We ran r2SCAN+U on CoGaTeO6 (P42nm) (at 300 K) and found that its lattice thermal conductivity (k$_L$) is 30 W/m-K, its lattice thermal conductivity without isotope scattering is 31 W/m-K, its κ$_L$ at 100 nm grain size is 15 W/m-K, its lattice thermal diffusivity is 10 mm²/s, its heat capacity at constant volume (C$_v$) is 2.89 MJ/(m³ K) and its heat-capacity-weighted anharmonic phonon linewidth as a percentage of frequency is 0.69.
We ran HSE06 on AgSnH2F8 (P-1) and found that its maximum absolute site-projected moment within Ag spheres is 0.64 μ_B.
When LaGeO3Cl (C2/m) is calculated with r2SCAN, the formation energy from the elements is -2.6 eV/atom.
We ran MACE-MPA-0 (machine-learned potential) on Cs$_2$Ba$_2$PAs (P4mm) and found that its atomic volume is 44 Å³ per atom.
We ran r2SCAN on TiNbSb (Pnma) and found that its average Bader volume of Ti is 12.5 Å3, its average Bader volume of Nb is 18.3 Å3 and its average Bader volume of Sb is 26.9 Å3.
When conduction-band electrons in SrSi(AsO$_4$)$_2$ (C2/m) is calculated with HSE06+SOC, the S (300 K, doping 1e+18 cm⁻³) is -394 μV K⁻¹, the S (300 K, doping 1e+19 cm⁻³) is -205 μV K⁻¹ and the S (300 K, doping 1e+20 cm⁻³) is -64 μV K⁻¹.
When Ag2InBS4 (I-4) is calculated with PET-OMat-S (machine-learned potential), the shear modulus (VRH average) is 20.83 GPa, the Young's modulus (Voigt–Reuss–Hill average) is 56.56 GPa, the elastic stiffness c11 is 89.00 GPa, the elastic stiffness c12 is 55.33 GPa, the elastic stiffness c13 is 56.03 GPa and the elastic stiffness c33 is 82.61 GPa.
When V$_2$AlC on a β-Ga$_2$O$_3$ (001) substrate is calculated with r2SCAN with HSE06 band edges (remark: this method failed its lab check), the electron injection barrier is 0.02 eV and the hole injection barrier is 4.17 eV.
We ran r2SCAN on Hf$_4$MnFe$_3$ (P4/mmm) and found that its Mn-site μ$_{spin}$ magnitude (incl. SOC) is 2.92 μ_B, its Fe-site μ$_{spin}$ magnitude (incl. SOC) is 1.12 μ_B and its total m$_s$ (with SOC) is 1.49 μB per formula unit.
When YbGeTe$_3$ (P$\bar{3}$1m) is calculated with r2SCAN+rVV10, the Yb 5d PDOS at E$_F$ (states/eV/Yb atom) is 0.13, the Yb 4f PDOS at E$_F$ (states/eV/Yb atom) is 2.43, the Ge 4s PDOS at E$_F$ (states/eV/Ge atom) is 0.021, the Ge 4p PDOS at E$_F$ (states/eV/Ge atom) is 0.059, the Te 5s PDOS at E$_F$ (states/eV/Te atom) is 0.009 and the Te 5p PDOS at E$_F$ (states/eV/Te atom) is 0.54.
When Mg$_3$Ag$_4$Ga (Immm) is calculated with r2SCAN, the Drude plasma frequency is 7.22 eV, the √⟨v_F²⟩ is 11.6 ×10⁵ m/s, the ρ$_0$ × λ is 11.4 ×10⁻¹⁶ Ω m², the ω$_p$,min is 6.95 eV, the maximum Drude plasma frequency is 7.48 eV and the resistivity scaling figure of merit ρλ for the best axis is 10.6 ×10⁻¹⁶ Ω m².
We ran rVV10 on C$_2$Cl$_3$N (Cmc2$_1$) (external pressure of 3 GPa) and found that its theoretical energy gap is 3.7 eV.
When In$_6$PAs$_2$Sb$_3$ (P3m1) is calculated with r2SCAN+D4, the formation energy from the elements is -0.3 eV/atom.
We ran r2SCAN+rVV10 with HSE06 band edges on TaN (10$\bar{1}$0) [P$\bar{6}$m2] on cubic HoNiSb (100) (remark: this method failed a lab check: a barrier's change between two metals on one substrate; 4f levels left out) and found that its electron injection barrier is 0.337 eV and its hole injection barrier is 0.0771 eV.
When Ta on Zn's site in Zn2TaN3 (Cmc21) is calculated with HSE06, the ε(-1/0) − E$_v$ is 3.43 eV and the E$_c$ − ε(-1/0) is 0.07 eV.
When chalcopyrite cadmium germanium diarsenide (110) (As termination above CdGe) is calculated with r2SCAN+rVV10, the γ$_{surf}$ is 0.7 J/m^2.